compound	space group	system	theory	calculated band gap [eV]
cubic TaFeOsGa	F4̄3m, no. 216	-	HSE06	1.13
monoclinic OsS₂Br₁₂	C2/m, no. 12	P = 0.5 GPa	HISS	1.81
SbSe2	P-3m1	sheet, 2 layers	HSE06+D3(BJ)	0.00
monoclinic C₄H₆O₃	P2₁/c, no. 14	-	r²SCAN+rVV10	5.06
delta1-LiZnPO₄	-	-	HSE06	6.27
hexagonal Ni₆P₂S	P6̄2m, no. 189	-	HSE06	0.00
tetragonal KLiZnTe₂	I4̄m2, no. 119	-	PBE0	3.03
La2AuSn	P21/m	-	r2SCAN	0.00